r²SCAN predicts that Ra₂B₂O₅ in #2 has a cell volume V (Z = 2) of 300.6 Å³.

r²SCAN predicts that PbIrF₆ in #148 has a unit cell volume (hexagonal axes) of 379.9 Å³ and a number of formula units Z of 3.

BEEF-vdW predicts that LaAuSb2 in P4/nmm has a volume of the unit cell of 217.2 Å³ and a number of formula units Z of 2.

r²SCAN gives MgZn₃O₄ in #38 a cell volume V of 198.1 Å³ and a number of formula units Z of 2.

r²SCAN gives BaLaScO4 in P4/nmm a cell volume V (Z = 2) of 222.9 Å³.

MACE-MPA-0 (machine-learned potential) predicts that Li8Ag4BiSb3 in P-43m has a unit cell volume (16 atoms) of 296.7 Å³.

PBE predicts that KCr₅Te₈ in #12 has a conventional cell volume of 761.6 Å³, a number of formula units Z of 2 and a volume per atom of 27.20 Å³.

r²SCAN predicts that NdGaO3 in Pnma has a unit cell volume of 231.4 Å³ and a number of atoms in the cell of 20.

r²SCAN predicts that IrB₃ in #187 has a unit cell volume of 33.99 Å³ and a number of formula units Z of 1.

r²SCAN gives C15 YIr₂ in #227 a cell volume of 428.4 Å³ and a number of atoms in the cell of 24.

PET-OMAD-S (machine-learned potential) predicts that GaSiO₃ in #162 has a unit-cell volume (Z = 2) of 115.1 Å³.

PBE gives La₆AlInN₂ in #225 a volume of the conventional unit cell (40 atoms) of 1075 Å³.

r²SCAN predicts that FeAlSi in #129 has a cell volume V of 80.22 Å³ and a number of formula units Z of 2.

LDA gives Rb3TeO3F3 in R3 a cell volume V (hexagonal axes, 30 atoms) of 533.2 Å³.

r²SCAN gives Sc₃MnRh₄ in #166 a unit-cell volume (hexagonal axes, Z = 3) of 380.9 Å³.

MACE-MPA-0 (machine-learned potential) predicts that CoPtPd2 in Pmmm has a unit-cell volume (Z = 1) of 58.13 Å³.

PBE gives zinc-blende HgSe a conventional cell volume (Z = 4) of 245.9 Å³ and a volume per atom of 30.74 Å³.

r2SCAN+rVV10 gives Ag₂HgSnTe₄ in #31 a unit cell volume of 532.5 Å³, a number of formula units Z of 2 and a volume per atom of 33.28 Å³.

HSE06+D3(BJ) predicts that Ag₂IrBr₆ in #148 has a unit-cell volume (hexagonal axes, 27 atoms) of 672.0 Å³ and a volume per atom of 24.89 Å³.

revPBE predicts that Ti in Im-3m has a conventional cell volume (2 atoms) of 35.15 Å³ and a volume per atom of 17.58 Å³.

r2SCAN-L gives RbMgN₃O₆ in #146 a volume of the conventional unit cell (hexagonal axes) of 410.4 Å³, a number of atoms in the cell of 33 and a volume per atom of 12.44 Å³.

r2SCAN-L gives Hf₂InC in #160 a unit cell volume (hexagonal axes) of 211.7 Å³ and a number of formula units Z of 3.

GFN1-xTB (tight binding) predicts that GaAl₄P₅ in #82 has a volume of the unit cell of 432.3 Å³ and a number of formula units Z of 2.

r²SCAN predicts that HgIn₂Se₄ in #121 has a cell volume V (Z = 2) of 407.5 Å³.